Simulation summary

HSE06+D3(BJ) gives C6H8N2O2 (space group P21/c) a cell volume of 313.9 Å³ and a number of formula units Z of 2.
PBEsol gives WMo2IrO8 (space group No. 10) a cell volume V of 130.1 Å³ and a number of atoms in the cell of 12.
PBEsol gives Al3GaO6 (space group R3) a unit cell volume (hexagonal axes) of 265.8 Å³ and a number of formula units Z of 3.
PET-OMat-S (machine-learned potential) gives Ba2SbNbTe6 (space group P-3m1) a cell volume V of 369.9 Å³ and a number of formula units Z of 1.